orthorhombic In₆O₈TaV [#25], +1.6% isotropic strain within the (001) plane by HSE06 hybrid DFT => d_max from Ta to its first coordination shell 1.876 angstrom, out-of-plane strain ε_⊥ for the (001) orientation -2.251 %